r2SCAN meta-GGA run on tetragonal intermetallic Sr2Pt4ZnSn3 (P-4m2) finished: energy above hull = 20 meV/atom, cohesive energy = 4.58 eV/atom, states at Fermi level = 0.48 per eV per atom, unenhanced Sommerfeld coefficient = 11.3 mJ/(mol K²), density = 10.18 g/cm³, formation energy with spin-orbit coupling = -0.790 eV/atom
r2SCAN meta-GGA run on TaRu3 (P63/mmc) finished: energy above hull = 76 meV/atom, cohesive energy = 6.90 eV/atom, states at Fermi level = 1.21 per eV per atom, unenhanced Sommerfeld coefficient = 11.44 mJ/(mol K²), density = 13.84 g/cm³, formation energy with spin-orbit coupling = -0.197 eV/atom
r2SCAN meta-GGA run on monoclinic intermetallic Sc6NiGa3 (P21/m) finished: energy above hull = 98 meV/atom, cohesive energy = 4.22 eV/atom, states at Fermi level = 0.68 per eV per atom, unenhanced Sommerfeld coefficient = 16.1 mJ/(mol K²), density = 4.59 g/cm³
PBEsol+DMFT run on trigonal SrRu2O6 (strontium ruthenium oxide) (P-31m), +0.75% biaxial strain in the (11-20) plane finished: electronic heat capacity coefficient γ = 9.675 mJ/(mol K²)